r2SCAN+U gives Ba1 O6 Sr1 V2 in #36 a unit cell volume of 508.4 Å³ and a number of formula units Z of 4. PBEsol predicts that Ir1 O12 Sm6 in #148 (remark: doubtful) has a unit cell volume (hexagonal axes, Z = 3) of 785.1 Å³. OFR2 predicts that Co3 Fe3 Ga2 in #47 has a unit cell volume (Z = 1) of 91.52 Å³. r2SCAN gives SrAl2S2Se2 in Cccm a unit cell volume (Z = 4) of 712.6 Å³ and a volume per atom of 25.45 Å³. Stillinger-Weber (force field) predicts that Cd3 Hg2 Se1 Te4 in #119 has a unit cell volume of 650.9 Å³ and a number of formula units Z of 2. PET-OMat-S+D3(BJ) (machine-learned potential) predicts that As4 Ba3 Zn2 in #12 has a unit cell volume (18 atoms) of 496.2 Å³. r2SCAN+rVV10 gives SiTe₂ (silicon ditelluride) in #88 a unit cell volume of 1927 Å³ and a number of atoms in the cell of 48. PBEsol gives As3 Mn4 Na4 P1 in #99 a unit cell volume of 222.6 Å³, a number of formula units Z of 1 and a volume per atom of 18.55 Å³. PBEsol predicts that Mo1 N2 O2 Sc2 in #187 has a unit cell volume of 83.34 Å³ and a number of atoms in the cell of 7. PBEsol gives GdIn3 in Pm-3m a unit cell volume of 96.12 Å³ and a number of formula units Z of 1. r2SCAN+rVV10 predicts that Al1 Cd2 Cu1 Te4 in #121 has a unit cell volume of 490.4 Å³, a number of formula units Z of 2 and a volume per atom of 30.65 Å³. HSE06 gives BaZnSiO₄ (barium zinc orthosilicate) in #173 a unit cell volume of 630.0 Å³ and a number of atoms in the cell of 42. r2SCAN predicts that Ag1 O2 Sc1 in #194 has a unit cell volume (Z = 2) of 111.0 Å³ and a volume per atom of 13.87 Å³. r2SCAN+rVV10 predicts that Cu1 In1 N4 Si1 Sn2 in #4 has a unit cell volume of 267.1 Å³ and a number of atoms in the cell of 18. MACE-MPA-0 (machine-learned potential) predicts that Ag2AuTlTiTe4 in P-42m has a unit cell volume (9 atoms) of 313.8 Å³. r2SCAN+rVV10 gives Cl9 Cs1 Hf2 in #13 a unit cell volume of 680.2 Å³, a number of atoms in the cell of 24 and a volume per atom of 28.34 Å³. PBE predicts that IrRhCo8 in P3m1 has a unit cell volume of 118.0 Å³ and a number of atoms in the cell of 10. HSE06 predicts that orthorhombic magnesium germanium nitride has a unit cell volume (Z = 4) of 186.7 Å³. MACE-MPA-0 (machine-learned potential) predicts that δ-tungsten mononitride in #187 has a unit cell volume (2 atoms) of 19.67 Å³. PET-OMat-S (machine-learned potential) predicts that Co2 Si2 V1 in #139 has a unit cell volume of 125.1 Å³ and a number of formula units Z of 2. PBEsol predicts that tetrataenite (FeNi) has a unit cell volume (2 atoms) of 21.57 Å³. r2SCAN gives Cu1 F6 Rb1 in #166 a unit cell volume (hexagonal axes, Z = 3) of 357.8 Å³. PET-OMAD-S (machine-learned potential) predicts that Hg2 Pd1 Y3 in #164 has a unit cell volume of 139.3 Å³ and a number of formula units Z of 1. r2SCAN gives Co1 Cu2 Sc5 in #55 a unit cell volume (Z = 2) of 294.7 Å³. BLYP gives Ge3 Sr1 Zn6 Zr1 in #174 a unit cell volume (Z = 1) of 209.5 Å³. PBEsol predicts that Co1 Ni1 Pt1 Ru1 in #47 has a unit cell volume of 49.53 Å³ and a number of atoms in the cell of 4. PBEsol gives FeCoZn in I4mm a unit cell volume of 69.00 Å³, a number of atoms in the cell of 6 and a volume per atom of 11.50 Å³. MACE-MPA-0 (machine-learned potential) gives Ba2 H3 In3 Si3 Sr1 in #146 a unit cell volume (hexagonal axes) of 809.4 Å³ and a number of formula units Z of 3. r2SCAN+rVV10 predicts that Na1 Sb5 Te8 in #10 has a unit cell volume of 452.6 Å³ and a number of formula units Z of 1. HSE06 predicts that Nb1 Pt8 Ta1 in #65 has a unit cell volume of 310.7 Å³, a number of formula units Z of 2 and a volume per atom of 15.53 Å³. r2SCAN predicts that Ba2 H5 O10 P3 in #1 has a unit cell volume (20 atoms) of 266.8 Å³. r2SCAN predicts that benitoite-type barium zirconium trisilicate has a unit cell volume of 401.0 Å³ and a number of formula units Z of 2.